Calculated properties

When LaTaO$_4$ (P2$_1$/c, no. 14) (temperature: 300) is calculated with Boltzmann equation in r²SCAN, the r2SCAN direction-averaged lattice thermal conductivity κ$_L$ at 300 K is 2.13 W/m-K, the lattice thermal conductivity anisotropy ratio κ$_{max}$/κ$_{min}$ at 300 K (BTE, r2SCAN) is 1.74, the mean phonon Γ/ω (r2SCAN, 300 K) is 2.9 % and the wave-like tunneling fraction of the lattice thermal conductivity at 300 K from the Boltzmann transport equation with r2SCAN is 35.97 %.